DFT results

formula, symmetry, method, result
CoPdAu2In, No. 156, HSE06, volume of the unit cell (5 atoms) 92.50 Å³; volume per atom 18.50 Å³
LuO2, C2/m, MACE-MPA-0+D3(BJ) (machine-learned potential), volume of the unit cell 144.1 Å³; number of atoms in the cell 12